First-principles data

SnSi2Ge3 [C222, No. 21] by revPBE -> unit cell volume 598.1 Å³, number of formula units Z 4